{"formula": "tetragonal Ba4TiSb4", "sg": "P4_2/nmc, no. 137", "xc": "r2SCAN+rVV10", "electron effective mass for density of states calculations [m0]": 1.3, "electron effective density of states (Nc) at 300 K [per cm³]": 3.6e+19, "ΔE to next CB [eV]": 0.10, "valence-band hole effective mass [m0]": 0.80, "valence band DOS mass [m0]": 1.2, "VB effective density of states at 300 K [per cm³]": 3.4e+19}
{"formula": "tetragonal Sr2ZnMoO6", "xc": "DFT (r2SCAN)", "electron effective mass for density of states calculations [m0]": 3.6, "electron effective density of states (Nc) at 300 K [per cm³]": 1.7e+20, "ΔE to next CB [eV]": 0.45, "valence-band hole effective mass [m0]": 1.1, "valence band DOS mass [m0]": 6.2, "VB effective density of states at 300 K [per cm³]": 3.8e+20}